First-principles data

DFT-r2SCAN gives corundum-type Rh2O3 a square root of the per-axis mean-square displacement (MSD) of Rh at 0 K of 0.028 angstrom and a square root of the per-axis mean-square displacement (MSD) of O at 0 K of 0.048 angstrom. DFT-r2SCAN predicts that Sr2Pt4Al3Si (P-4m2) has an intraband plasma frequency of 4.54 eV, an rms Fermi velocity ⟨v_F²⟩^(1/2) of 5.71 ×10⁵ m/s, a ρ0λ product of 14.7 ×10⁻¹⁶ Ω m², a lowest plasma frequency ωp of 2.82 eV, a ħω_p (max) of 5.19 eV and a figure of merit ρλ along the optimal transport axis of 11.4 ×10⁻¹⁶ Ω m². r²SCAN+rVV10 gives Cs5Na4Bi (#83) (wavelength: 555, thickness: 200) a minimum plasma frequency over polarization directions of 0.97 eV, a middle principal plasma frequency normalised by the highest of 0.55, an energy width ΔE of the transparent range above the lowest plasmon resonance of 0.00 eV, a reflectivity at 555 nm of 31 %, a Q_LSP (−ε′/ε″) at 555 nm of 0.00 and a perceptual lightness L* of 63. DFT-r2SCAN predicts that PuIr2Si2 (#129) has an E_f of -1.0 eV/atom. r²SCAN shifted to the HSE06 gap predicts that LiSr2Co2N3 (#15) has a theoretical excess of the optical onset over the energy gap of 0.11 eV, an energy at which direct absorption first reaches 10 per micrometre of 2.27 eV, a direct-transition absorption coefficient α(589 nm) of 3.6 per μm and an ideal solar cell efficiency for a 0.5 μm thick absorber with direct absorption only of 20.6 %. r²SCAN with HSE06 band edges predicts that crystalline AgNi deposited on amorphous HfO2, interfacial oxygen 2 nm⁻² (remark: a learned potential made the glass; doubtful) has a φBp of 2.984 eV. PET-MAD-S 1.6 (machine-learned potential) predicts that AuGaSTe (Cc) (remark: without LO-TO splitting) has a highest phonon wavenumber at q = 0 (without LO–TO splitting) of 369 1/cm. DFT-r2SCAN gives Co2AlSi2 (#164) an E_f of -0.5 eV/atom. MACE-MPA-0 (machine-learned potential) gives MgZrIrRh (#111) an elastic stiffness c44 of 73.23 GPa, a Poisson's ratio (Voigt–Reuss–Hill average) of 0.342, a polycrystalline longitudinal elastic wave velocity vl of 4.637 km/s, a polycrystalline shear wave velocity of 2.274 km/s and a Debye temperature (elastic) of 298.6 K. DFT-r2SCAN gives RaOsF6 (#166) an average QTAIM atomic volume of Ra of 26.5 Å³, an average QTAIM atomic volume of Os of 11.8 Å³ and an average QTAIM atomic volume of F of 14.4 Å³. DFT-r2SCAN gives LaRuRh2Ga4 (#166) a mean imaginary part of the interband dielectric function from 800 to 2500 nm of 27. DFT-r2SCAN predicts that CaLa2PdIn3Ge2 (Amm2) has a ħω_p (intraband, unscreened) of 2.77 eV, a minimum unscreened plasma energy over polarizations of 2.64 eV, a lowest plasmon frequency of 12.86 eV, a solar absorptance of an opaque sample of 46 %, a daylight transmittance of a 10 nm film of 20 % and a width of the hyperbolic region of 0.00 eV. DFT-r2SCAN predicts that Hf3VMn8 (#156) has a bulk modulus K of 88 GPa. DFT-r2SCAN predicts that Er2Os3Ga10 (P4/mbm) has a cell volume per atom of 16 A^3/atom. RPA+ on r²SCAN's orbitals predicts that C_i migration in hexagonal La2O3 (+4 charge state) (remark: The lowest form's or the saddle's largest moves, in the smaller cell and then in HSE06, add up to over 0.8 Å, so HSE06's value is less sure; this method missed its lab check) has a migration energy barrier Em within the (0 0 1) plane of 1.49 eV. DFT-r2SCAN predicts that CaYIn2 (#123) has a C11 of 63.8 GPa, a C12 of 41.2 GPa, a C13 of 41.4 GPa, a C33 of 60.4 GPa, a C44 of 44.1 GPa and a C66 of 47.9 GPa. DFT-PBEsol predicts that BaCaNi2H6 (#225) has a cell volume per atom of 10 A^3/atom. vdW-DF-cx predicts that the Cd4ZnS3Se2(010) surface (#8) (4.1 Å thin film) has a theoretical VBM–CBM gap of 2.4 eV. r²SCAN+rVV10 gives Y6AlTe3Se2 (C2/m) a reflection dip wavelength λ_dip of 400 nm and a R_min at the reflectivity dip of 23 %. DFT-r2SCAN predicts that largely disordered TaTl deposited on amorphous HfO2, interfacial oxygen 7 nm⁻² (remark: a learned potential made the glass; this method failed its lab check) has an effective workfunction Φ_eff of 4.331 eV. r²SCAN+U+rVV10 predicts that K2TlMnBr6 (#2) has a hole mass mh at 11° off the b-axis of 1.2 m_e and an effective hole mass along a direction tilted 11° from the normal to the b–c plane of 2.5 m_e. DFT-r2SCAN predicts that Sc2NiRh5B2 (#127) has a Sc 3d contribution to N(EF) in states per eV per Sc atom of 0.30, a Ni 3d contribution to N(EF) in states per eV per Ni atom of 0.96, a Rh 4d contribution to N(EF) in states per eV per Rh atom of 0.43 and a B 2p contribution to N(EF) in states per eV per B atom of 0.21. DFT-r2SCAN gives TiNi4Ir (C2/m) an intraband plasma frequency of 3.85 eV, an rms Fermi velocity ⟨v_F²⟩^(1/2) of 2.87 ×10⁵ m/s, a ρ0λ product of 10.3 ×10⁻¹⁶ Ω m², a lowest plasma frequency ωp of 3.18 eV, a ħω_p (max) of 4.16 eV and a figure of merit ρλ along the optimal transport axis of 8.91 ×10⁻¹⁶ Ω m². DFT-HSE06 predicts that a Mg vacancy defect in MgCdTe2 (#31) (remark: further charges may be stable) has a transition level (2+/0) above Ev of 0.47 eV, a transition level (2+/0) below Ec of 1.88 eV, a transition level (0/2-) above Ev of 0.83 eV and a transition level (0/2-) below Ec of 1.52 eV. PET-OMAD-S (machine-learned potential) predicts that HfTaAl (P63/mmc) has a cell volume per atom of 18 A^3/atom. DFT-r2SCAN gives Pb2FeO2F2 (#139) a lowest q = 0 optical phonon frequency ν_opt (minus sign if imaginary) of -45.34 1/cm. DFT-r2SCAN predicts that RbZn(HSeO3)2Br (#13) has a C11 of 47.1 GPa, a C12 of 15.5 GPa, a C13 of 19.5 GPa, a C22 of 27.8 GPa, a C23 of 17.7 GPa and a C33 of 85.4 GPa. DFT-r2SCAN predicts that MnRuSn4 (#97) (remark: with spin-orbit coupling) has an energy relative to competing phases of 41 meV/atom. DFT-r2SCAN gives CsInF4·2H2O (#15) an electron effective mass of 0.56 m_e. DFT-r2SCAN gives NaBaSc(BO3)2 (#148) a cell volume per atom of 12 A^3/atom. MACE-MPA-0 (machine-learned potential) gives Si3N2O3 (#63) a Hill shear modulus of 125.0 GPa, a Hill Young's modulus EH of 318.3 GPa, a Poisson's ratio (Voigt–Reuss–Hill average) of 0.274, a polycrystalline longitudinal elastic wave velocity vl of 10.47 km/s, a polycrystalline shear wave velocity of 5.848 km/s and a Debye temperature (elastic) of 928.2 K. r²SCAN+rVV10 gives AlB2-type YSi2(10-10) grown on SrO(100) (remark: this method failed a lab check: work of separation) a separation work of 0.760 J/m².